scheelite-type BaMoO4 [I41/a] was studied in DFT-LDA, where its unit cell volume equals 376.7 Å³, its number of atoms in the cell equals 24 and its volume per atom equals 15.70 Å³. Within DFT (PBEsol), Sc2TiZn [P4/mmm] is found to have a unit-cell volume (4 atoms) of 75.71 Å³. HfTiO4 [I-4m2] was studied in DFT (PBE), where its unit cell volume equals 155.2 Å³ and its number of atoms in the cell equals 12. Within PET-OMat-S (machine-learned potential), Mg2Hg2Pb3GeAs8 [C2, No. 5] is found to have a unit cell volume of 947.4 Å³ and a number of atoms in the cell of 32. Within PET-OMAD-S (machine-learned potential), NbTiSiGe3 [C2, No. 5] is found to have a conventional cell volume (12 atoms) of 183.6 Å³. YCu3Zn2 [P6/mmm] was studied in r2SCAN meta-GGA, where its unit cell volume equals 92.10 Å³ and its number of formula units Z equals 1. Ni3Si2O5(OH)4 [P31m] was studied in r²SCAN+U+rVV10, where its unit cell volume equals 174.1 Å³ and its number of atoms in the cell equals 18. Within r²SCAN+rVV10, LaRu2Ge2 [I4/mmm, No. 139] is found to have a volume of the conventional unit cell (Z = 2) of 186.0 Å³. Within r2SCAN meta-GGA, ZrNiP2 [P4/nmm, No. 129] is found to have a volume of the conventional unit cell of 115.8 Å³ and a number of atoms in the cell of 8. PbMg2Br6 [Cm] was studied in PBE+D3(BJ), where its cell volume (Z = 2) equals 522.0 Å³ and its volume per atom equals 29.00 Å³. Ca2GeO4 [Pnma] was studied in r2SCAN meta-GGA, where its unit cell volume equals 404.6 Å³ and its number of formula units Z equals 4. Within DFT (PBE), InGaPAs [P3m1, No. 156] is found to have a unit cell volume of 100.6 Å³ and a number of formula units Z of 1. ZnIn2S4 [Ama2] was studied in PET-OMat-S (machine-learned potential), where its cell volume V equals 701.0 Å³ and its number of formula units Z equals 4. Within r²SCAN+U, NaVSi2O6 pyroxene is found to have a volume of the conventional unit cell (Z = 4) of 427.6 Å³. K2Ni3F8 [C2/m, No. 12] was studied in r²SCAN+U, where its unit-cell volume equals 385.3 Å³, its number of atoms in the cell equals 26 and its volume per atom equals 14.82 Å³. Mg2Pt3Ga2 [R-3m] was studied in r2SCAN meta-GGA, where its cell volume (hexagonal axes, 21 atoms) equals 344.2 Å³. Within SevenNet-l3i5 (machine-learned potential), IrN2 [P21/c, No. 14] is found to have a cell volume V of 112.5 Å³ and a number of formula units Z of 4. MgCd3Te4 [R3m] was studied in PET-OMAD-S+D3(BJ) (machine-learned potential), where its conventional cell volume (hexagonal axes) equals 785.6 Å³, its number of formula units Z equals 3 and its volume per atom equals 32.73 Å³. SnGe2SiO8 [Cmm2, No. 35] was studied in DFT (PBEsol), where its unit cell volume (24 atoms) equals 232.1 Å³. Within rVV10, FeTaTeSe2 [Pm, No. 6] (remark: not the ground state) is found to have a unit cell volume of 232.1 Å³ and a number of formula units Z of 2. Within PET-OMat-S (machine-learned potential), Ni3Co4Ge2 [P-3m1, No. 164] is found to have a unit cell volume (9 atoms) of 102.4 Å³. HgNi2S3 [P-3m1, No. 164] was studied in r2SCAN meta-GGA, where its cell volume equals 203.4 Å³ and its number of formula units Z equals 2. Within r²SCAN+rVV10, Ta2NiTe3 [C2/m] is found to have a unit cell volume of 563.5 Å³ and a number of formula units Z of 4. PbCdTe2 [R-3m, No. 166] was studied in DFT (PBEsol), where its unit cell volume (hexagonal axes) equals 361.3 Å³ and its number of atoms in the cell equals 12. Nb6PdGa [Pm-3, No. 200] was studied in r2SCAN meta-GGA, where its unit cell volume (Z = 1) equals 138.1 Å³. Within DFT (PBEsol), CsNO3 [R3m, No. 160] is found to have a conventional cell volume (hexagonal axes, 15 atoms) of 307.7 Å³. Sr2IrPdAl4 [Amm2, No. 38] was studied in r2SCAN meta-GGA, where its unit-cell volume (16 atoms) equals 357.6 Å³. K6PdAs2 [R-3m, No. 166] was studied in r²SCAN+rVV10, where its cell volume (hexagonal axes) equals 847.0 Å³ and its number of atoms in the cell equals 27. Within r2SCAN meta-GGA, La3Zn4Ge4 [C2/m, No. 12] is found to have a volume of the unit cell (22 atoms) of 473.0 Å³. Within r²SCAN+rVV10, TaW [Cmmm] is found to have a cell volume V (Z = 2) of 66.60 Å³. MgNbRuAl [F-43m, No. 216] was studied in DFT-LDA, where its unit cell volume (Z = 4) equals 238.6 Å³. CsRbGe2I6 [Pm, No. 6] was studied in DFT (PBEsol), where its volume of the unit cell equals 417.5 Å³ and its number of formula units Z equals 1.